Calculated properties

formula; symmetry; system; theory; remark; result
alpha-quartz SiO₂; P3₂21; Zr-Cu pair (Zr_{Si}–Cuᵢ); HSE06; the host may rearrange around Zr_Si–Cu_i(-1); "metastable acceptor ionization energy (0/-1) 5.06 eV; metastable (0/-1) acceptor level below the conduction band 2.73 eV"
Sn₃Ni₁₂Mo; P4/mmm; -; r²SCAN; -; "Mo-site μ_spin magnitude (incl. SOC) 0.24 μB; net spin magnetisation including spin-orbit coupling 0.55 μB per formula unit"